DFT results

CdGeN2 (I-42d), Cd on Ge's site by r²SCAN with HSE06 band edges -> number of unpaired electrons per defect of charge +3 1, number of unpaired electrons per defect of charge +2 0.00, number of unpaired electrons per defect of charge +1 1, number of unpaired electrons per defect of charge 0 2, number of unpaired electrons per defect of charge -1 1, number of unpaired electrons per defect of charge -2 0.00
K₃ClF₆ (P2₁/c) by r²SCAN shifted to the HSE06 gap -> n∞ 1.51, high-frequency dielectric constant ε∞ 2.28, refractive index at 589 nm 1.53, optical anisotropy Δn in the long-wavelength limit 0.218, birefringence at 589 nm 0.237, Abbe no. 34
LaZn₂Al (Cmcm) by r2SCAN -> width of the hyperbolic region 0.00 eV, mean imaginary part of the interband dielectric function from 800 to 2500 nm 40
SrMg3Si2 (C2/m) by r2SCAN -> ρ × λ (worst axis) 123 ×10⁻¹⁶ Ω m²
Na2NpPuN4 (P2/m), at 600 K by r2SCAN -> median MFP of heat-carrying phonons 9.3 nm, median group velocity vg of the heat carriers 2.9 km/s, τ_median of heat-conducting phonons 3.0 ps
ZrSiO₄(110) (I4₁/amd)/W(110) (Im3̄m) by r²SCAN+rVV10 (remark: an idealized interface; this method failed its lab check) -> ion-relaxed inverse interfacial capacitance Ci⁻¹ -0.3 m²/F, interface contribution to EOT (relaxed ions) -0.1 Å
CdCoF₆ (R3̄) by r²SCAN+U -> bulk modulus 34 GPa
SnSi₃Ge₄ (Fmm2), In_Sn center, 1 in 4 by LDA (remark: doubtful: it includes the strain energy of another functional's geometry) -> substitutional energy 0.44 eV
InAl(BO₃)₂ (R3̄), (101̄4) facet by r2SCAN -> γ_surf 0.96 J m-2
Sc5Ag4Sn (P4/mmm), on the lattice of Sc5Ag4Al by OFR2 (remark: doubtful: the average over energy may be far from the value at the Fermi level itself, and can even change the other way) -> electronic DOS in a window of about ±0.2 eV centered on the Fermi energy 0.811 states/eV per atom
Ti₇V₆ (R3̄m) by r2SCAN -> average Bader charge of Ti 0.63 e, average Bader charge of V -0.74 e
Li₂MgZnAs₂ (P4̄m2) by GAM -> effective mass of electrons 0.08 m_0
FePtNi₃ (Cmcm), on the lattice of FeCoNi3 by SOGGA -> electronic DOS in a window of about ±0.2 eV centered on the Fermi energy 0.989 states/eV per atom, electron spin polarization in an energy window around EF -37.16 %, largest atomic spin magnetic moment 2.685 μB
C₃H₇NNiO₇ (P2₁2₁2₁) by r²SCAN+U+rVV10 -> absolute value of eQV_zz/h at the nickel nucleus 4.76 MHz, highest-frequency Ni NQR line 2.59 MHz
Ba₃Zr₂S₇ (I4/mmm) by HSE06 with spin–orbit coupling -> intrinsic Seebeck coefficient along the a axis at 600 K -911 μV/K, intrinsic Seebeck coefficient along the a axis at 900 K -608 μV/K, thermoelectric power of the undoped crystal parallel to the c axis at 600 K 1259 μV/K, thermoelectric power of the undoped crystal parallel to the c axis at 900 K 921 μV/K
Ga₈As₇N (F4̄3m), at 300 K by r2SCAN -> median MFP of heat-carrying phonons 140 nm, median group velocity vg of the heat carriers 2.5 km/s, τ_median of heat-conducting phonons 61 ps
K₂Ge(IO₃)₆ (R3̄), Oᵢ center, in equilibrium with the phases into which the crystal would decompose by r²SCAN with HSE06 band edges -> ΔHf (EF = E_VBM + Eg/2) 1.93 eV
Pm2RuGa3 (P63/mmc) by r2SCAN -> density 8.53 g/cm3, E_compound − E_competing phases 13 meV per atom, N(EF) 0.29 per eV per atom
MnInBr₃ (Pnma) by r²SCAN+U+rVV10 and PBEsol+U -> high-frequency dielectric constant ε∞ 5.36, phonon contribution to the static permittivity 16.5, real part of the refractive index 2.31, birefringence δ 0.050, below-gap reflectance 0.157, αel 20.0 Å³ per formula unit
BaMo3O10 (P21/c), (10-1) surface, ending in 2 O over O, Mo, MoO, O, half a plane of O, Ba, O, Mo, 2 O, O, 2 O, O and Mo, pattern: 1 of 2 that end so, from the bulk band edges by HSE06 -> surface electron affinity 5.74 eV
Co₄AlIn₂Ge (Pmmm), +4.5% biaxial strain in the (001) plane by LDA -> magnetic moment per atom 0.20 μB/atom
Ba₃Zn₄ (Cmcm) by r2SCAN (remark: metallic, and in good metals electrons carry most of the heat) -> ratio of bulk to shear moduli (K/G) 3.08, longitudinal sound velocity 2.44 km/s, transverse sound velocity 1.16 km/s, average speed of sound 1.31 km/s, Debye temperature 124 K, minimum lattice thermal conductivity 0.27 W/m-K
InTeSe₃ (P2₁/m), n-type conduction by r²SCAN with spin–orbit coupling (remark: The undoped crystal's own electrons and holes change the coefficient by 10 μV/K or more up to 10²⁰ per cm³ at 300 K, up to 10²⁰ at 600 K and up to 10²¹ at 900 K, and the second set's often at heavier doping and lower temperature too. Those values, of which some even have their sign reversed, hang on the overlap, and on giving electrons and holes the same relaxation time. r2SCAN can close a real gap. HSE06 gives these bands no gap) -> largest ratio of power factor to scattering time at room temperature 0.31 ×10¹⁰ W/(m K² s), largest ratio of power factor to scattering time at 600 K 0.52 ×10¹⁰ W/(m K² s), largest ratio of power factor to scattering time at 900 K 0.88 ×10¹⁰ W/(m K² s)
non-crystalline Ge₂₆Sb₃₀Se₄₄ (at.%) by r²SCAN with HSE06's shift (remark: a learned potential made the glass; this method failed a lab check: Tauc gap, between like materials) -> computed Tauc gap 0.528 eV